First-principles data

DFT-r2SCAN run on RbNiU2S4 in Cmcm finished: cohesion energy = 5.11 eV per atom, theoretical density = 6.69 g/cm3, ΔEf with SOC = -1.584 eV per atom
DFT-r2SCAN run on half-Heusler MgNiSb, (100) face, terminated by a half layer of Ni, with MgSb beneath finished: displacement of surface nickel atoms away from the middle of the slab = -0.31 Å
r2SCAN shifted to the HSE06 gap run on GeTe2F12 in Pnnm finished: E_onset (direct absorption, α = 1/μm) = 6.70 eV, calculated offset of the absorption onset above the band gap = 0.04 eV, E_onset (direct absorption, α = 10/μm) = 6.89 eV, linear absorption coefficient (direct transitions, 589 nm) = 0.00 per μm, theoretical maximum power conversion efficiency of a 0.5 μm thick solar cell from direct absorption = 0.0 %
r2SCAN+rVV10 run on ordered Ba0.5Ca0.5Te in P-3m1 finished: E_f = -1.99 eV per atom
DFT-r2SCAN run on BaPd2InGa in P4/nmm finished: Vzz(Ba) = 1.25 ×10²¹ V/m², Ba-site field-gradient asymmetry parameter = 0.00, absolute value of eQV_zz/h at the barium nucleus = 7.13 MHz, highest-frequency Ba NQR line = 3.57 MHz, Vzz(In) = -2.34 ×10²¹ V/m², In-site field-gradient asymmetry parameter = 0.00
r2SCAN with HSE06 band edges run on chalcopyrite AgGaS2 in I-42d, interstitial Ag, in the growth that favours it most finished: formation energy (charge +1, Fermi level at VBM) = 0.10 eV, formation energy (charge 0, Fermi level at VBM) = 2.32 eV, formation energy (charge -1, Fermi level at VBM) = 4.67 eV
DFT-r2SCAN run on Ca4In3Ga in P4/mmm finished: average volume of calcium atoms by Bader partitioning = 15.4 Å^3, average volume of indium atoms by Bader partitioning = 40.3 Å^3, average volume of gallium atoms by Bader partitioning = 35.9 Å^3
DFT-HSE06 run on Ti4GaGe7 in C2, neutral Ga vacancy, 48 atoms per supercell, pure elements as reference (remark: doubtful: it includes the strain energy of another functional's geometry) finished: E_f = 1.45 eV
AM05 run on CaOBr, Se at the Br position in a sheet, 1 out of 8 (remark: doubtful: it includes the strain energy of another functional's geometry) finished: substitution energy = 2.73 eV
r2SCAN+rVV10 run on Si2Te2I in P-1 finished: effective hole mass for density of states calculations = 0.75 m0, hole effective density of states (Nv) at 300 K = 1.6e+19 cm^-3, valence-band separation Ev1 − Ev2 = 0.68 eV
HSEsol run on Be8SnSi8Sb15 in C2 finished: calculated band gap = 0.00 eV
DFT-HSE06 run on ZrRuPdGa in F-43m (remark: without LO-TO splitting) finished: ω_max(Γ) = 204 cm-1
DFT-r2SCAN run on CaRu2As2 in I4/mmm finished: imaginary part of the interband dielectric function at 0.5 eV = 12, imaginary part of the interband dielectric function at 0.75 eV = 14, imaginary part of the interband dielectric function at 1 eV = 13, imaginary part of the interband dielectric function at 1.25 eV = 16, imaginary part of the interband dielectric function at 1.5 eV = 15, imaginary part of the interband dielectric function at 2 eV = 17
PET-OMat-S (machine-learned potential) run on NaAgLiSb in P63mc, +0.5% (0001) biaxial strain finished: softest optical mode frequency at q = 0 (negative if unstable) = 29.47 cm-1
DFT-r2SCAN run on Pt3Tl2 in P63/mmc finished: optical reflectivity R at 450 nm = 59 %, optical reflectivity R at 550 nm = 66 %, optical reflectivity R at 633 nm = 62 %, optical reflectivity R at 650 nm = 62 %
DFT-r2SCAN run on Sc8PdIn3 in P63mc finished: average volume of scandium atoms by Bader partitioning = 14.0 Å^3, average volume of palladium atoms by Bader partitioning = 37.8 Å^3, average volume of indium atoms by Bader partitioning = 40.1 Å^3
DFT-r2SCAN run on Ti3Rh4In in Pmma finished: E_f = -0.76 eV per atom
r2SCAN+SOC run on Ca2Ti3O8 in C2/m, electrons finished: absolute Seebeck coefficient S(T = 900 K) at doping level N = 1e+18 cm⁻³ = -809 μV/K, absolute Seebeck coefficient S(T = 900 K) at doping level N = 1e+19 cm⁻³ = -610 μV/K, absolute Seebeck coefficient S(T = 900 K) at doping level N = 1e+20 cm⁻³ = -412 μV/K, absolute Seebeck coefficient S(T = 900 K) at doping level N = 1e+21 cm⁻³ = -217 μV/K
DFT-r2SCAN run on TiPt2Zn in Pmmn finished: bulk elastic modulus = 209 GPa
r2SCAN+rVV10 run on La6Rh2IrTe3 in C2/m finished: number of electrons in occupied 5d states per Ir atom = 8.1, occupied Ir 5d band center relative to the Fermi level = -2.56 eV, number of electrons in occupied 5s states per Te atom = 1.6, occupied Te 5s band center relative to the Fermi level = -11.39 eV, number of electrons in occupied 5p states per Te atom = 4.4, occupied Te 5p band center relative to the Fermi level = -3.08 eV
DFT-r2SCAN run on Heusler LiAg2In in Fm-3m finished: lightness (L*) = 88, a* value = 4, color parameter b* = 38, chroma (C*ab) = 38
DFT-r2SCAN run on Mg3Ni in P42/mnm finished: ε1 at 633 nm = -4.0, absorptive part ε2 of the complex permittivity for 633 nm light = 18
DFT-r2SCAN run on Ag4In2Ga5 in Immm finished: number of electrons in occupied 4s states per Ga atom = 1.3, occupied Ga 4s band center relative to the Fermi level = -6.08 eV, number of electrons in occupied 4p states per Ga atom = 2.1, occupied Ga 4p band center relative to the Fermi level = -3.70 eV
rVV10 run on CH4N2Se in P21212 finished: effective mass of electrons = 1.23 m0